DFT results

Calculations on MnNiAs (space group Pnma) with DFT (r2SCAN) yield an intraband plasma frequency of 2.97 eV, a square root of the mean-square Fermi velocity of 4.42 ×10⁵ m/s, a product of resistivity and mean free path of 27.0 ×10⁻¹⁶ Ω m², a lowest free-carrier plasma energy of 2.26 eV, a maximum plasma energy ħω_p of 3.65 eV and a ρλ product along the best axis of 18.9 ×10⁻¹⁶ Ω m².
Calculations on CaIrIn (space group No. 62) with DFT (r2SCAN) yield an intraband plasma frequency of 4.19 eV, a square root of the mean-square Fermi velocity of 5.63 ×10⁵ m/s, a product of resistivity and mean free path of 17.1 ×10⁻¹⁶ Ω m², a lowest free-carrier plasma energy of 3.86 eV, a maximum plasma energy ħω_p of 4.43 eV and a ρλ product along the best axis of 14.6 ×10⁻¹⁶ Ω m².
With DFT (r2SCAN), we obtain for Sc<sub>3</sub>Co<sub>4</sub>Ga<sub>2</sub> (space group No. 12) an intraband plasma frequency of 2.97 eV, a square root of the mean-square Fermi velocity of 2.96 ×10⁵ m/s, a product of resistivity and mean free path of 19.3 ×10⁻¹⁶ Ω m², a lowest free-carrier plasma energy of 2.06 eV, a maximum plasma energy ħω_p of 4.03 eV and a ρλ product along the best axis of 11.6 ×10⁻¹⁶ Ω m².
With DFT (r2SCAN), we obtain for Sr<sub>2</sub>PdAg<sub>3</sub>In<sub>4</sub> (space group No. 115) an intraband plasma frequency of 5.14 eV, a square root of the mean-square Fermi velocity of 7.05 ×10⁵ m/s, a product of resistivity and mean free path of 14.2 ×10⁻¹⁶ Ω m², a lowest free-carrier plasma energy of 3.65 eV, a maximum plasma energy ħω_p of 5.74 eV and a ρλ product along the best axis of 11.4 ×10⁻¹⁶ Ω m².
With DFT (r2SCAN), we obtain for Ti<sub>4</sub>TaZn<sub>3</sub> (space group No. 123) an intraband plasma frequency of 2.37 eV, a square root of the mean-square Fermi velocity of 2.38 ×10⁵ m/s, a product of resistivity and mean free path of 22.7 ×10⁻¹⁶ Ω m², a lowest free-carrier plasma energy of 1.62 eV, a maximum plasma energy ħω_p of 2.67 eV and a ρλ product along the best axis of 18.7 ×10⁻¹⁶ Ω m².
With DFT (r2SCAN), we obtain for La2YSn (space group P4/mmm) an intraband plasma frequency of 3.52 eV, a square root of the mean-square Fermi velocity of 3.87 ×10⁵ m/s, a product of resistivity and mean free path of 16.0 ×10⁻¹⁶ Ω m², a lowest free-carrier plasma energy of 3.44 eV, a maximum plasma energy ħω_p of 3.69 eV and a ρλ product along the best axis of 14.6 ×10⁻¹⁶ Ω m².
Calculations on Zr3S (space group I-4) with DFT (r2SCAN) yield an intraband plasma frequency of 1.55 eV, a square root of the mean-square Fermi velocity of 1.59 ×10⁵ m/s, a product of resistivity and mean free path of 35.4 ×10⁻¹⁶ Ω m², a lowest free-carrier plasma energy of 1.54 eV, a maximum plasma energy ħω_p of 1.56 eV and a ρλ product along the best axis of 34.1 ×10⁻¹⁶ Ω m².
Calculations on Ac4Ni3FeO12 (space group P-1) with r2SCAN+U yield an intraband plasma frequency of 2.56 eV, a square root of the mean-square Fermi velocity of 5.55 ×10⁵ m/s, a product of resistivity and mean free path of 44.0 ×10⁻¹⁶ Ω m², a lowest free-carrier plasma energy of 2.10 eV, a maximum plasma energy ħω_p of 2.76 eV and a ρλ product along the best axis of 39.7 ×10⁻¹⁶ Ω m².